We ran r2SCAN+rVV10 on GeNa2Se3 (Cmc21, orthorhombic) and found that its conventional cell volume is 679.2 Å³, its number of formula units Z is 4 and its volume per atom is 28.30 Å³. When the Ru-Cu-Al compound Ru2CuAl (Fm-3m, cubic) is calculated with PET-OMat-S (machine-learned potential), the volume of the conventional unit cell is 212.6 Å³ and the number of atoms in the cell is 16. We ran MACE-MPA-0 (machine-learned potential) on the Ag-Au compound Ag5Au3 (P2/m, monoclinic) and found that its cell volume V (Z = 1) is 143.8 Å³. We ran MEAM (force field) on the Co-Al compound CoAl7 (Pmmm, orthorhombic) and found that its cell volume is 122.0 Å³ and its number of atoms in the cell is 8. We ran r2SCAN meta-GGA on the Ta-Fe-Ni compound Ta6Fe5Ni (Immm, orthorhombic) and found that its unit cell volume (24 atoms) is 345.4 Å³ and its volume per atom is 14.39 Å³. We ran DFT (PBEsol) on the Ir-Ni compound Ir2Ni (Immm, orthorhombic) and found that its unit cell volume (Z = 2) is 77.39 Å³. When zinc diarsenide (ZnAs2) (P-3m1, trigonal) is calculated with r2SCAN meta-GGA, the cell volume V (Z = 1) is 56.73 Å³ and the volume per atom is 18.91 Å³. We ran AM05 on N4SiSn2 (Imma, orthorhombic) and found that its unit-cell volume is 322.8 Å³ and its number of formula units Z is 4. When Br2Te2Zr (C2/m, monoclinic) is calculated with r2SCAN+rVV10, the volume of the conventional unit cell is 616.6 Å³ and the number of atoms in the cell is 20. When the Nb-W-Co compound Nb3WCo12 (P4/mmm, tetragonal) is calculated with DFT (PBE), the unit cell volume is 189.7 Å³ and the number of formula units Z is 1. We ran DFT (PBE) on IrBi2 (P21/c) and found that its conventional cell volume is 313.8 Å³ and its number of formula units Z is 4. When BeHMgP (P3m1, trigonal) is calculated with DFT (PBEsol), the cell volume V is 47.13 Å³ and the number of atoms in the cell is 4. We ran HSE06 hybrid DFT on Al4Si3GeP4 (Cm) and found that its volume of the unit cell is 497.6 Å³ and its number of atoms in the cell is 24. When lutetium monosulfide (LuS) (F-43m, cubic) is calculated with PBE+D3, the unit cell volume (8 atoms) is 208.3 Å³. We ran MACE-MPA-0 (machine-learned potential) on fluorite zirconium oxide and found that its volume of the conventional unit cell (12 atoms) is 137.2 Å³. When FeCo10Ni (Pmm2) is calculated with HSE06 hybrid DFT (remark: doubtful: the cell isn't fully relaxed), the unit cell volume (Z = 1) is 141.5 Å³. When the magnesium titanium tantalum nitride Mg4Ti2Ta3N9 (C2/m, monoclinic) is calculated with r2SCAN meta-GGA, the unit-cell volume is 365.0 Å³ and the number of atoms in the cell is 36. When Al7GaTe4Se4 (R3m) is calculated with PET-OMat-S+D3(BJ) (machine-learned potential), the unit cell volume (hexagonal axes) is 1313 Å³ and the number of atoms in the cell is 48. We ran MACE-MPA-0 (machine-learned potential) on the scandium gallium oxide ScGaO3 (C2/m, monoclinic) and found that its conventional cell volume (20 atoms) is 242.7 Å³ and its volume per atom is 12.13 Å³. We ran MACE-MPA-0 (machine-learned potential) on HfSiN2O (Cc) and found that its volume of the unit cell (20 atoms) is 304.2 Å³ and its volume per atom is 15.21 Å³. When aluminium tantalate (AlTaO4) (Cmmm, orthorhombic) is calculated with r2SCAN meta-GGA, the volume of the conventional unit cell (12 atoms) is 123.8 Å³. When the rhenium phosphide Re2P (Pnma, orthorhombic) is calculated with HSEsol, the cell volume V (Z = 4) is 159.0 Å³. When 1T-hafnium(IV) selenide is calculated with CHGNet 0.3.0+D3(BJ) (machine-learned potential), the conventional cell volume is 71.64 Å³, the number of formula units Z is 1 and the volume per atom is 23.88 Å³. We ran LAK on ordered Ga0.5Al0.5N (P-6m2, hexagonal) and found that its unit cell volume is 42.62 Å³ and its number of atoms in the cell is 4. We ran r2SCAN meta-GGA on the Zr-Ti-V-Co compound ZrTiV3Co (R3m, rhombohedral) and found that its volume of the unit cell (hexagonal axes) is 268.5 Å³ and its number of atoms in the cell is 18. When the Sr-Al compound SrAl4 (I4/mmm, tetragonal) is calculated with DFT (PBEsol), the conventional cell volume is 218.0 Å³ and the number of atoms in the cell is 10. We ran PET-MAD-S 1.6 (machine-learned potential) on Hg3Se5TeZn3 (P31m, trigonal) and found that its unit-cell volume (12 atoms) is 324.4 Å³. When CsPS4Zn (P21, monoclinic) is calculated with r2SCAN+rVV10, the cell volume (Z = 4) is 723.0 Å³ and the volume per atom is 25.82 Å³. When Zn2ScGa3O8 (R-3m) is calculated with DFT-LDA, the unit cell volume (hexagonal axes, Z = 3) is 441.3 Å³ and the volume per atom is 10.51 Å³. We ran HSEsol on the Ca-Pd-Pt-Al compound Ca2PdPt5Al4 (Cmmm, orthorhombic) and found that its cell volume is 414.5 Å³ and its number of atoms in the cell is 24. When the platinum nickel germanide PtNiGe2 (Pmc21, orthorhombic) is calculated with DFT-LDA, the unit cell volume (8 atoms) is 114.3 Å³. When the strontium lanthanum rhodium oxide SrLa2RhO6 (P21/c, monoclinic) is calculated with r2SCAN meta-GGA, the volume of the unit cell is 290.0 Å³ and the number of formula units Z is 2.